Calculated properties

Crystal  Symmetry  System  Functional  Remark  Result
lithium tin arsenide (LiSnAs)  R-3m, No. 166  -3% isotropic strain within the (10-10) plane  PBEsol  -  lowest optical phonon at the zone centre (negative if imaginary) 65.80 cm⁻¹
TaNi5 intermetallic  Cmmm, No. 65  -  EAM (force field)  -  lowest optical phonon at the zone centre (negative if imaginary) 138.6 cm⁻¹
InSn intermetallic  P4/mmm, No. 123  uniaxial [100] strain of -2%  SevenNet-0 (machine-learned potential)  -  lowest optical phonon at the zone centre (negative if imaginary) 16.59 cm⁻¹
SbScSe2Te  Cm, No. 8  -  r2SCAN+D3(BJ)  -  lowest optical phonon at the zone centre (negative if imaginary) 44.95 cm⁻¹
Ru3Zn intermetallic  P4/mmm, No. 123  cell parameters taken from Co3Zn  MACE-MPA-0 (machine-learned potential)  -  lowest optical phonon at the zone centre (negative if imaginary) 195.6 cm⁻¹
SrMgAg5  I-4m2  -  PET-OMat-S (machine-learned potential)  -  lowest optical phonon at the zone centre (negative if imaginary) 57.91 cm⁻¹
InAl3P3Sb  R3m, No. 160  -  LDA  -  lowest optical phonon at the zone centre (negative if imaginary) 46.85 cm⁻¹
Cu2In3 intermetallic  P-3m1, No. 164  cell parameters taken from Ni2In3  HSE06  -  lowest optical phonon at the zone centre (negative if imaginary) 91.44 cm⁻¹
VGa intermetallic  Cmcm, No. 63  +1.5% isotropic strain within the (001) plane  GAM  -  lowest optical phonon at the zone centre (negative if imaginary) 38.81 cm⁻¹
PbSiP2  I-42d, No. 122  -  PBEsol  -  lowest optical phonon at the zone centre (negative if imaginary) 47.95 cm⁻¹
wurtzite ZnO  P6_3mc, No. 186  -  PET-OMat-S (machine-learned potential)  -  lowest optical phonon at the zone centre (negative if imaginary) 96.74 cm⁻¹
Mg3BN3  P6_3/m, No. 176  pressure: 6 GPa  PBEsol  -  lowest optical phonon at the zone centre (negative if imaginary) 245.5 cm⁻¹; mean lattice thermal conductivity at 300 K 20.21 W/(m K); lattice thermal conductivity across the c axis at 300 K 19.70 W/(m K); lattice thermal conductivity along the c axis at 300 K 21.22 W/(m K); mean lattice thermal conductivity at 300 K with a single isotope of each element 20.98 W/(m K)
L12 ScIr3  -  -  HSEsol  -  lowest optical phonon at the zone centre (negative if imaginary) 129.9 cm⁻¹
calcium aluminum oxide (Ca3AlO)  Pm-3m, No. 221  -  SevenNet-0 (machine-learned potential)  -  lowest optical phonon at the zone centre (negative if imaginary) 135.3 cm⁻¹
WCu2Al intermetallic  P4/mmm, No. 123  -  PBEsol  -  lowest optical phonon at the zone centre (negative if imaginary) 131.3 cm⁻¹
anti-ReO3 Cu3N  -  +3% strain along [111], no Poisson relaxation  AM05  -  lowest optical phonon at the zone centre (negative if imaginary) 79.03 cm⁻¹
Hg4ZnSe2Te3  Imm2, No. 44  -  PET-OMat-S (machine-learned potential)  -  lowest optical phonon at the zone centre (negative if imaginary) 17.55 cm⁻¹
TiMo8  I4/mmm  -  PET-OMat-S (machine-learned potential)  -  lowest optical phonon at the zone centre (negative if imaginary) 140.4 cm⁻¹
Ba3V2O8  R-3m  -1.5% biaxial strain in the (0001) plane  PBEsol  -  lowest optical phonon at the zone centre (negative if imaginary) 39.01 cm⁻¹; mean electronic relative permittivity 4.077; long-wavelength refractive index (mean over directions) 2.019; birefringence (extraordinary less ordinary index) 0.010
potassium silver chloride (KAgCl2)  R-3m, No. 166  -  r²SCAN  -  lowest optical phonon at the zone centre (negative if imaginary) 62.97 cm⁻¹
Ti2Mo2Pt intermetallic  I4/mmm, No. 139  -  PET-OMat-S (machine-learned potential)  -  lowest optical phonon at the zone centre (negative if imaginary) 100.8 cm⁻¹
B19 NbPt  -  applied [010]–[001] shear of +5.4%  PBEsol  -  lowest optical phonon at the zone centre (negative if imaginary) 88.15 cm⁻¹
beryllium zinc telluride (BeZnTe2)  P-4m2, No. 115  -  PBEsol  -  lowest optical phonon at the zone centre (negative if imaginary) 72.00 cm⁻¹; mean electronic relative permittivity 8.235; lattice thermal conductivity along the c axis at 300 K 18.82 W/(m K); long-wavelength refractive index (mean over directions) 2.870
HfCu  P4/nmm  -  r²SCAN  -  lowest optical phonon at the zone centre (negative if imaginary) 122.3 cm⁻¹
LaCoCd5 intermetallic  P4/mmm, No. 123  -  HSE06  doubtful: the cells may be in different spin or electronic states, so their differences needn't come from the stated change  lowest optical phonon at the zone centre (negative if imaginary) -32.61 cm⁻¹
barium platinum gold antimonide (Ba3PtAu2Sb3)  R32, No. 155  -  PET-OMat-S (machine-learned potential)  -  lowest optical phonon at the zone centre (negative if imaginary) 43.10 cm⁻¹
MgPbCdZnTe4  P2/m  -  r²SCAN  -  lowest optical phonon at the zone centre (negative if imaginary) -65.94 cm⁻¹
Mo4Rh3Pt intermetallic  Cmm2, No. 35  -  PBEsol  -  lowest optical phonon at the zone centre (negative if imaginary) 103.5 cm⁻¹; electron-phonon coupling constant λ 0.369; electrons' mean free path at 300 K 8.431 nm
scandium indium nitride (Sc4In3N7)  R3m, No. 160  -  PBEsol  -  lowest optical phonon at the zone centre (negative if imaginary) 65.75 cm⁻¹; mean electronic relative permittivity 9.849; long-wavelength refractive index (mean over directions) 3.138
lithium cadmium tin selenide (Li2CdSnSe4)  I-42m, No. 121  -  vdW-DF-cx  -  lowest optical phonon at the zone centre (negative if imaginary) 46.71 cm⁻¹
zinc titanium oxide (ZnTiO3)  P-1, No. 2  +1% isotropic strain within the (001) plane  PBEsol  -  lowest optical phonon at the zone centre (negative if imaginary) 79.72 cm⁻¹; mean electronic relative permittivity 4.021; long-wavelength refractive index (mean over directions) 2.005
Co2AgAl3 intermetallic  P3m1, No. 156  -  SevenNet-0 (machine-learned potential)  -  lowest optical phonon at the zone centre (negative if imaginary) 53.64 cm⁻¹